Cr3Si-type V3Ge; DFT-HSE06; DOS near E_F (about ±0.4 eV): 0.922 states/eV per atom
ordered CsAuTe0.5Se0.5 [#38], (1,1) superlattice; DFT-r2SCAN; formation energy from the elements: -0.85 eV/atom
MnNi7 [Im-3m]; DFT-r2SCAN; DOS near E_F (about ±0.2 eV): 1.023 states/eV per atom; spin polarisation near the Fermi level: -71.17 %; maximum local spin moment: 3.698 Bohr magnetons
NbV4Mn5 [P4/mmm], (101) surface, 11.3 Å film; HSEsol; DOS near E_F (about ±0.2 eV): 0.319 states/eV per atom
Cs3ScSb2 [#72]; r2SCAN+rVV10; bulk modulus: 14 GPa
Ga2Al2As2O9 [Pbam], V on As's site; r2SCAN with HSE06 band edges; 300 K emission peak width (FWHM) for capture of a CBM electron by the +1 charge state: 0.77 eV
NaH3Si2O6 [#43]; r2SCAN+D3(BJ); average ε_∞: 2.286; isotropically averaged refractive index n(λ → ∞): 1.512; vs observed: refractive index = 1.523 (grumantite, at 589 nm, greatest principal value)
antiperovskite Co3SnC [Pm-3m]; DFT-r2SCAN; maximum magnetic moment on an individual atom: 0.97 Bohr magnetons; magnetic polarization J: 0.60 T; magnitude of the spin polarisation of the Fermi-level density of states: 43 %; energy of the lowest non-ferromagnetic order relative to the ferromagnetic state: 46 meV per magnetic atom